Sb4O2S2TeSe (P-1, no. 2), P-1 order with 67% unlike pairs; HSE06+D3 (remark: doubtful: the cells may differ in a second way, such as a distortion that only some of them made, so their differences needn't come from the stated change); energy relative to the Cm order 1.807 meV/atom